{"formula": "AsCdSb", "sg": "I2₁2₁2₁, No. 24", "case": "temperature: 300", "xc": "derived from AMSET without the carriers' screening of phonons (r2SCAN's bands fitted to HSE06's, with spin-orbit coupling), and from the phonons' Boltzmann equation (r2SCAN+rVV10)", "peak figure of merit with holes at 600 K for the lattice scaled from 300 K": 0.41}
{"formula": "CdCuScTe₄Tl₂", "sg": "P3m1, No. 156", "case": "temperature: 300", "xc": "derived from AMSET without the carriers' screening of phonons (r2SCAN's bands fitted to HSE06's, with spin-orbit coupling), and from the phonons' Boltzmann equation (r2SCAN)", "peak figure of merit with holes at 600 K for the lattice scaled from 300 K": 0.69}
{"formula": "ordered GeSe₀.₅S₀.₅", "sg": "Pmc2₁, No. 26", "xc": "derived from AMSET without the carriers' screening of phonons (r2SCAN's bands fitted to HSE06's, with spin-orbit coupling), and from the phonons' Boltzmann equation (r2SCAN+rVV10)", "peak figure of merit with holes at 600 K for the lattice scaled from 300 K": 0.269}